{"compound": "Rb2MnU2S6", "space_group": "C2/m", "method": "r²SCAN+rVV10", "density of states at the Fermi level with spin-orbit coupling [per eV per atom]": 0.21}
{"compound": "Cs3K2UO6", "space_group": "C2/m", "method": "DFT-r2SCAN", "density of states at the Fermi level with spin-orbit coupling [per eV per atom]": 0.47}
{"compound": "TaNi2S3", "space_group": "P2_1/m", "method": "r²SCAN+rVV10", "density of states at the Fermi level with spin-orbit coupling [per eV per atom]": 0.58, "cohesive energy E_c including the spin-orbit interaction [eV/atom]": 5.18}
{"compound": "Zr6FeAu2", "space_group": "P-62m", "method": "DFT-r2SCAN", "density of states at the Fermi level with spin-orbit coupling [per eV per atom]": 1.04}